{"compound": "Ac2Te2S", "space_group": "Cmc2_1", "method": "r2SCAN+rVV10", "energy above the convex hull [meV per atom]": 35, "cohesion energy [eV per atom]": 5.27, "theoretical density [g/cm³]": 6.77, "energy of formation including the spin-orbit interaction [eV per atom]": -2.106}
{"compound": "Na4CaP6O18", "space_group": "C2/c", "method": "r²SCAN", "energy above the convex hull [meV per atom]": 6, "cohesion energy [eV per atom]": 5.19, "theoretical density [g/cm³]": 2.74}
{"compound": "Bi2Si3O9", "space_group": "P6_3/m", "method": "r²SCAN", "energy above the convex hull [meV per atom]": 3, "cohesion energy [eV per atom]": 5.60, "theoretical density [g/cm³]": 5.56, "energy of formation including the spin-orbit interaction [eV per atom]": -2.375}
{"compound": "AlBa2Se4", "space_group": "P2_1/c", "method": "r2SCAN+rVV10", "energy above the convex hull [meV per atom]": 0.0, "cohesion energy [eV per atom]": 4.53, "theoretical density [g/cm³]": 4.83}
{"compound": "RbCsSiO3", "space_group": "C2/m", "method": "r²SCAN", "energy above the convex hull [meV per atom]": 16, "cohesion energy [eV per atom]": 4.91, "theoretical density [g/cm³]": 4.16}
{"compound": "V2Zn2BaO8", "space_group": "P-3", "method": "r²SCAN", "energy above the convex hull [meV per atom]": 1, "cohesion energy [eV per atom]": 5.34, "theoretical density [g/cm³]": 3.80}
{"compound": "CdCa2Cs3Br9", "space_group": "P-3m1", "method": "r2SCAN+rVV10", "energy above the convex hull [meV per atom]": 9, "cohesion energy [eV per atom]": 3.42, "theoretical density [g/cm³]": 4.13}
{"compound": "K2C5O9N8", "space_group": "P-1", "method": "r²SCAN", "energy above the convex hull [meV per atom]": 773, "cohesion energy [eV per atom]": 4.56, "theoretical density [g/cm³]": 2.13}
{"compound": "AlNaH3BP2O10", "space_group": "C2/c", "method": "r²SCAN", "energy above the convex hull [meV per atom]": 0.0, "cohesion energy [eV per atom]": 5.23, "theoretical density [g/cm³]": 2.85}
{"compound": "Li4Pm3TmTe8", "space_group": "R-3m", "method": "r2SCAN+rVV10", "remark": "4f levels left out", "energy above the convex hull [meV per atom]": 0.0, "theoretical density [g/cm³]": 5.87, "energy of formation including the spin-orbit interaction [eV per atom]": -1.507}
{"compound": "RhNiY2O6", "space_group": "C2/m", "method": "r2SCAN+U", "energy above the convex hull [meV per atom]": 89, "theoretical density [g/cm³]": 6.32}
{"compound": "MgBa8", "space_group": "I4/mmm", "method": "r²SCAN", "energy above the convex hull [meV per atom]": 23, "cohesion energy [eV per atom]": 1.99, "theoretical density [g/cm³]": 3.40}
{"compound": "Rb3Nd(BO3)2", "space_group": "P-3m1", "method": "r²SCAN", "remark": "4f levels left out", "energy above the convex hull [meV per atom]": 0.0, "theoretical density [g/cm³]": 4.25}
{"compound": "Co3NiMgO8", "space_group": "R-3m", "method": "r2SCAN+U", "energy above the convex hull [meV per atom]": 111, "theoretical density [g/cm³]": 4.77}
{"compound": "OsYb2LiO6", "space_group": "P2_1/c", "method": "r²SCAN", "energy above the convex hull [meV per atom]": 0.0, "cohesion energy [eV per atom]": 5.59, "theoretical density [g/cm³]": 9.57, "energy of formation including the spin-orbit interaction [eV per atom]": -2.533}
{"compound": "Cu2YSrO5", "space_group": "P4/mmm", "method": "r²SCAN", "energy above the convex hull [meV per atom]": 43, "cohesion energy [eV per atom]": 5.23, "theoretical density [g/cm³]": 5.95}